When HgPbSe2 (P-4m2) is calculated with r2SCAN+rVV10+SOC, the cell volume (Z = 1) is 134.5 Å³.

When Ag3PS4 (No. 121) is calculated with r2SCAN, the cell volume is 345.9 Å³ and the number of formula units Z is 2.

When ScKSnS4 (No. 74) is calculated with HISS, the cell volume is 712.6 Å³ and the number of formula units Z is 4.

We ran mBEEF on CaPdAlSi2 (No. 119) and found that its cell volume is 174.9 Å³, its number of formula units Z is 2 and its volume per atom is 17.49 Å³.

When Fe3N2 (Pnma) is calculated with r2SCAN, the cell volume (Z = 4) is 180.1 Å³.

We ran r2SCAN on Ba3Y2O6 (No. 139) and found that its cell volume (Z = 2) is 411.0 Å³ and its volume per atom is 18.68 Å³.

We ran PBEsol on Cs2Rb2KNaAs2 (No. 156) and found that its cell volume is 312.6 Å³ and its number of formula units Z is 1.

We ran BEEF-vdW on LiSeS7 (No. 8) and found that its cell volume is 414.3 Å³, its number of formula units Z is 2 and its volume per atom is 23.02 Å³.